Computed values

Compound & Space group & Method & Remark & Total spin moment per formula unit [μB] \\
\hline
MnNiCu & I4mm, tetragonal & PBEsol & another spin order may be lower & 3.78 \\
Fe4Al2C & I41/amd & r2SCAN & the magnetic order is undecided & 1.95 \\
Th2ZnSi3 & Imm2, orthorhombic & r2SCAN & - & 0.00 \\
RuAgBi2O6 & R3, rhombohedral & PBEsol+SOC & - & 0.45 \\